DFT results

When a neutral missing O atom in AuLa2P2O (C2/m) (O-rich growth conditions) is calculated with r2SCAN, the formation enthalpy is 6.19 eV.